First-principles data

Task: estimate the r2SCAN+rVV10 result for the silver aluminum selenide AgAlSe2 (space group P-4m2).
Answer: Cv (T = 50 K) 37.2 J/(mol K), Cv (T = 100 K) 63.2 J/(mol K), Cv (T = 200 K) 85.2 J/(mol K), Cv (T = 298 K) 92.4 J/(mol K), Cv (T = 600 K) 98.0 J/(mol K) and Cv (T = 1000 K) 99.2 J/(mol K)

Task: estimate the DFT-r2SCAN result for MgBeS2 (space group I-42d).
Answer: Cv (T = 50 K) 10.0 J/(mol K), Cv (T = 100 K) 32.4 J/(mol K), Cv (T = 200 K) 65.6 J/(mol K), Cv (T = 298 K) 80.8 J/(mol K), Cv (T = 600 K) 94.4 J/(mol K) and Cv (T = 1000 K) 97.6 J/(mol K)

Measurements on CMo (phase not stated) find a heat capacity of 8.99 cal/(mol K) (298 K).
Q: What does DFT-r2SCAN give for gamma-CMo (space group P-6m2)?
A: The Cv (T = 50 K) is 1.4 J/(mol K), the Cv (T = 100 K) is 9.0 J/(mol K), the Cv (T = 200 K) is 24.8 J/(mol K), the Cv (T = 298 K) is 34.4 J/(mol K), the Cv (T = 600 K) is 45.0 J/(mol K) and the Cv (T = 1000 K) is 48.0 J/(mol K).

Q: What does r2SCAN+rVV10 give for YBiS3 (space group P21/m)?
A: The Cv (T = 50 K) is 36.0 J/(mol K), the Cv (T = 100 K) is 75.0 J/(mol K), the Cv (T = 200 K) is 107.0 J/(mol K), the Cv (T = 298 K) is 116.0 J/(mol K), the Cv (T = 600 K) is 122.5 J/(mol K) and the Cv (T = 1000 K) is 124.0 J/(mol K).

Q: What does DFT-r2SCAN give for RbGeIO6 (space group P312)?
A: The Cv (T = 50 K) is 33.3 J/(mol K), the Cv (T = 100 K) is 68.4 J/(mol K), the Cv (T = 200 K) is 125.1 J/(mol K), the Cv (T = 298 K) is 162.9 J/(mol K), the Cv (T = 600 K) is 204.3 J/(mol K) and the Cv (T = 1000 K) is 216.9 J/(mol K).

Q: What does r2SCAN+rVV10 give for BrNO3 (space group P212121)?
A: The Cv (T = 50 K) is 28.5 J/(mol K), the Cv (T = 100 K) is 50.0 J/(mol K), the Cv (T = 200 K) is 69.5 J/(mol K), the Cv (T = 298 K) is 82.5 J/(mol K), the Cv (T = 600 K) is 105.5 J/(mol K) and the Cv (T = 1000 K) is 116.0 J/(mol K).

Q: What does r2SCAN+U give for BaFe2O14P4 (space group C2/c)?
A: The Cv (T = 50 K) is 57 J/(mol K), the Cv (T = 100 K) is 143 J/(mol K), the Cv (T = 200 K) is 265 J/(mol K), the Cv (T = 298 K) is 340 J/(mol K), the Cv (T = 600 K) is 452 J/(mol K) and the Cv (T = 1000 K) is 494 J/(mol K).

Q: What does DFT-r2SCAN give for the yttrium molybdenum nitride YMoN3 (space group Ama2)?
A: The Cv (T = 50 K) is 15.0 J/(mol K), the Cv (T = 100 K) is 39.5 J/(mol K), the Cv (T = 200 K) is 73.0 J/(mol K), the Cv (T = 298 K) is 92.0 J/(mol K), the Cv (T = 600 K) is 113.5 J/(mol K) and the Cv (T = 1000 K) is 120.5 J/(mol K).

Task: estimate the DFT-r2SCAN result for C8N8Ni2W (space group I4/mcm).
Answer: Cv (T = 50 K) 48 J/(mol K), Cv (T = 100 K) 122 J/(mol K), Cv (T = 200 K) 249 J/(mol K), Cv (T = 298 K) 317 J/(mol K), Cv (T = 600 K) 390 J/(mol K) and Cv (T = 1000 K) 428 J/(mol K)

Q: What does r2SCAN+rVV10 give for the rubidium lutetium selenide RbLuSe2 (space group R-3m)?
A: The Cv (T = 50 K) is 46.0 J/(mol K), the Cv (T = 100 K) is 78.8 J/(mol K), the Cv (T = 200 K) is 93.6 J/(mol K), the Cv (T = 298 K) is 96.8 J/(mol K), the Cv (T = 600 K) is 99.2 J/(mol K) and the Cv (T = 1000 K) is 99.6 J/(mol K).

As measured, V2O4 (P21/c) has a heat capacity of 28.3 cal/(mol K) (298 K).
Task: estimate the r2SCAN+U result for the vanadium oxide VO2 (space group Pbca).
Answer: Cv (T = 50 K) 3.3 J/(mol K), Cv (T = 100 K) 16.2 J/(mol K), Cv (T = 200 K) 40.8 J/(mol K), Cv (T = 298 K) 54.3 J/(mol K), Cv (T = 600 K) 68.4 J/(mol K) and Cv (T = 1000 K) 72.3 J/(mol K)

Task: estimate the r2SCAN+rVV10 result for Ag2MgP2S6 (space group C2/c).
Answer: Cv (T = 50 K) 66 J/(mol K), Cv (T = 100 K) 133 J/(mol K), Cv (T = 200 K) 206 J/(mol K), Cv (T = 298 K) 236 J/(mol K), Cv (T = 600 K) 263 J/(mol K) and Cv (T = 1000 K) 271 J/(mol K)

Q: What does r2SCAN+rVV10 give for Au2BaSe4Si (space group I222)?
A: The Cv (T = 50 K) is 92.8 J/(mol K), the Cv (T = 100 K) is 140.8 J/(mol K), the Cv (T = 200 K) is 176.0 J/(mol K), the Cv (T = 298 K) is 188.0 J/(mol K), the Cv (T = 600 K) is 196.0 J/(mol K) and the Cv (T = 1000 K) is 198.4 J/(mol K).

Q: What does r2SCAN+U give for the iron vanadium oxide Fe2V2O7 (space group C2/m)?
A: The Cv (T = 50 K) is 38 J/(mol K), the Cv (T = 100 K) is 96 J/(mol K), the Cv (T = 200 K) is 169 J/(mol K), the Cv (T = 298 K) is 208 J/(mol K), the Cv (T = 600 K) is 252 J/(mol K) and the Cv (T = 1000 K) is 265 J/(mol K).

Task: estimate the DFT-r2SCAN result for the strontium calcium fluoride Sr4CaF10 (space group I4/m).
Answer: Cv (T = 50 K) 56 J/(mol K), Cv (T = 100 K) 177 J/(mol K), Cv (T = 200 K) 298 J/(mol K), Cv (T = 298 K) 336 J/(mol K), Cv (T = 600 K) 364 J/(mol K) and Cv (T = 1000 K) 370 J/(mol K)

Q: What does DFT-r2SCAN give for τ-B6Co21V2?
A: The Cv (T = 50 K) is 67 J/(mol K), the Cv (T = 100 K) is 273 J/(mol K), the Cv (T = 200 K) is 510 J/(mol K), the Cv (T = 298 K) is 606 J/(mol K), the Cv (T = 600 K) is 690 J/(mol K) and the Cv (T = 1000 K) is 710 J/(mol K).

Task: estimate the DFT-r2SCAN result for MgZrPt2Bi2 intermetallic (space group I-42d).
Answer: Cv (T = 50 K) 60.0 J/(mol K), Cv (T = 100 K) 110.4 J/(mol K), Cv (T = 200 K) 137.4 J/(mol K), Cv (T = 298 K) 144.0 J/(mol K), Cv (T = 600 K) 148.2 J/(mol K) and Cv (T = 1000 K) 149.4 J/(mol K)

Q: What does DFT-r2SCAN give for CHf2N (space group R-3m)?
A: The Cv (T = 50 K) is 14.8 J/(mol K), the Cv (T = 100 K) is 36.4 J/(mol K), the Cv (T = 200 K) is 62.0 J/(mol K), the Cv (T = 298 K) is 77.2 J/(mol K), the Cv (T = 600 K) is 92.8 J/(mol K) and the Cv (T = 1000 K) is 97.2 J/(mol K).

Q: What does DFT-r2SCAN give for CaCsO9P3 (space group Pnma)?
A: The Cv (T = 50 K) is 62 J/(mol K), the Cv (T = 100 K) is 112 J/(mol K), the Cv (T = 200 K) is 183 J/(mol K), the Cv (T = 298 K) is 230 J/(mol K), the Cv (T = 600 K) is 300 J/(mol K) and the Cv (T = 1000 K) is 328 J/(mol K).

Task: estimate the r2SCAN+U result for Cr2IO4P (space group P21/c).
Answer: Cv (T = 50 K) 33.6 J/(mol K), Cv (T = 100 K) 72.8 J/(mol K), Cv (T = 200 K) 119.2 J/(mol K), Cv (T = 298 K) 144.8 J/(mol K), Cv (T = 600 K) 178.4 J/(mol K) and Cv (T = 1000 K) 191.2 J/(mol K)

Q: What does DFT-r2SCAN give for the potassium palladium sulfide K2PdS2 (space group Immm)?
A: The Cv (T = 50 K) is 40.0 J/(mol K), the Cv (T = 100 K) is 80.0 J/(mol K), the Cv (T = 200 K) is 108.5 J/(mol K), the Cv (T = 298 K) is 117.0 J/(mol K), the Cv (T = 600 K) is 122.5 J/(mol K) and the Cv (T = 1000 K) is 124.0 J/(mol K).

Q: What does r2SCAN+rVV10 give for the francium zinc iodide FrZnI3 (space group Cmc21)?
A: The Cv (T = 50 K) is 85.5 J/(mol K), the Cv (T = 100 K) is 109.0 J/(mol K), the Cv (T = 200 K) is 120.0 J/(mol K), the Cv (T = 298 K) is 122.5 J/(mol K), the Cv (T = 600 K) is 124.0 J/(mol K) and the Cv (T = 1000 K) is 124.5 J/(mol K).

Task: estimate the r2SCAN+rVV10 result for CrZr3S8 (space group R-3m).
Answer: Cv (T = 50 K) 60 J/(mol K), Cv (T = 100 K) 149 J/(mol K), Cv (T = 200 K) 242 J/(mol K), Cv (T = 298 K) 271 J/(mol K), Cv (T = 600 K) 292 J/(mol K) and Cv (T = 1000 K) 296 J/(mol K)

Q: What does r2SCAN+rVV10 give for wurtzite-stannite Ag2HgSe4Sn?
A: The Cv (T = 50 K) is 98.4 J/(mol K), the Cv (T = 100 K) is 153.6 J/(mol K), the Cv (T = 200 K) is 185.6 J/(mol K), the Cv (T = 298 K) is 192.8 J/(mol K), the Cv (T = 600 K) is 197.6 J/(mol K) and the Cv (T = 1000 K) is 199.2 J/(mol K).

Task: estimate the r2SCAN+U+rVV10 result for VF3·3H2O (space group R3m).
Answer: Cv (T = 50 K) 31 J/(mol K), Cv (T = 100 K) 73 J/(mol K), Cv (T = 200 K) 135 J/(mol K), Cv (T = 298 K) 174 J/(mol K), Cv (T = 600 K) 233 J/(mol K) and Cv (T = 1000 K) 265 J/(mol K)

As measured, GeS2 (phase not stated) has a heat capacity of 15.702 cal/(mol K) (298 K).
Q: What does r2SCAN+rVV10 give for GeS2 (space group P42/nmc)?
A: The Cv (T = 50 K) is 15.3 J/(mol K), the Cv (T = 100 K) is 34.5 J/(mol K), the Cv (T = 200 K) is 57.0 J/(mol K), the Cv (T = 298 K) is 65.4 J/(mol K), the Cv (T = 600 K) is 72.3 J/(mol K) and the Cv (T = 1000 K) is 73.8 J/(mol K).

Task: estimate the DFT-r2SCAN result for lenaite (AgFeS2).
Answer: Cv (T = 50 K) 32.4 J/(mol K), Cv (T = 100 K) 57.6 J/(mol K), Cv (T = 200 K) 82.8 J/(mol K), Cv (T = 298 K) 91.2 J/(mol K), Cv (T = 600 K) 97.6 J/(mol K) and Cv (T = 1000 K) 98.8 J/(mol K)

Task: estimate the DFT-r2SCAN result for SrWN3 (space group C2/m).
Answer: Cv (T = 50 K) 20.0 J/(mol K), Cv (T = 100 K) 45.0 J/(mol K), Cv (T = 200 K) 75.5 J/(mol K), Cv (T = 298 K) 92.5 J/(mol K), Cv (T = 600 K) 113.5 J/(mol K) and Cv (T = 1000 K) 120.5 J/(mol K)

Q: What does DFT-r2SCAN give for the zirconium germanide Zr2Ge (space group P-62m)?
A: The Cv (T = 50 K) is 18.0 J/(mol K), the Cv (T = 100 K) is 46.8 J/(mol K), the Cv (T = 200 K) is 65.7 J/(mol K), the Cv (T = 298 K) is 70.5 J/(mol K), the Cv (T = 600 K) is 73.8 J/(mol K) and the Cv (T = 1000 K) is 74.4 J/(mol K).

Task: estimate the r2SCAN+U result for Br2Cs2MnO6V2 (space group Cmm2).
Answer: Cv (T = 50 K) 117 J/(mol K), Cv (T = 100 K) 178 J/(mol K), Cv (T = 200 K) 235 J/(mol K), Cv (T = 298 K) 264 J/(mol K), Cv (T = 600 K) 302 J/(mol K) and Cv (T = 1000 K) 316 J/(mol K)

Task: estimate the DFT-r2SCAN result for the barium magnesium silicide Ba2Mg3Si4 (space group C2/m).
Answer: Cv (T = 50 K) 50.4 J/(mol K), Cv (T = 100 K) 124.2 J/(mol K), Cv (T = 200 K) 187.2 J/(mol K), Cv (T = 298 K) 206.1 J/(mol K), Cv (T = 600 K) 219.6 J/(mol K) and Cv (T = 1000 K) 222.3 J/(mol K)

Task: estimate the DFT-r2SCAN result for the strontium palladium hydride Sr2PdH4 (space group Pnma).
Answer: Cv (T = 50 K) 37.8 J/(mol K), Cv (T = 100 K) 65.1 J/(mol K), Cv (T = 200 K) 96.6 J/(mol K), Cv (T = 298 K) 116.9 J/(mol K), Cv (T = 600 K) 147.7 J/(mol K) and Cv (T = 1000 K) 162.4 J/(mol K)